Compound & Symmetry & Case & Functional & Total magnetic moment difference (cell with one vacancy minus perfect cell) [μ_B] \\
\hline
BaSr$_{2}$MgSi$_{2}$O$_{8}$ & P$\bar{3}$m1 & point defect v$_{Si}$ (q = 0) & r2SCAN meta-GGA & 0.00 \\
Ca$_{2}$ZnN$_{2}$ & I4/mmm & point defect v$_{N}$ (q = 0) & r²SCAN+rVV10 & 0.00 \\
Ca$_{2}$Pd$_{4}$Ge$_{3}$ & Cmce & point defect v$_{Ca}$ (q = 0) & r2SCAN meta-GGA & 0.00 \\
Ba$_{2}$MoO$_{5}$ & Pna2$_{1}$ & point defect v$_{O}$ (q = 0) & r2SCAN meta-GGA & 0.00 \\
Li$_{7}$MgScHf$_{6}$N$_{12}$ & C2 & point defect v$_{N}$ (q = 0) & r2SCAN meta-GGA & 0.00 \\
MnSn$_{3}$O$_{8}$ & P2/c & point defect v$_{O}$ (q = 0) & r²SCAN+rVV10 & 0.00 \\
Gd2Mo3O12 & Pba2 & neutral Mo vacancy & r2SCAN meta-GGA & 0.00 \\
Ag$_{2}$CdSiTe$_{2}$Se$_{2}$ & C2 & point defect v$_{Se}$ (q = 0) & r2SCAN meta-GGA & 0.00 \\
Li$_{2}$PtSb & F$\bar{4}$3m & point defect v$_{Sb}$ (q = 0) & r2SCAN meta-GGA & 0.00 \\